Computed values

Sc$_{0.233}$Ca$_{0.767}$Ge [Cmcm], disordered solid solution by r2SCAN → mixing energy 56.3 meV/atom, interaction parameter 0.630 eV per shared site, density 4.09 g/cm³, volume above Vegard's law -0.5 %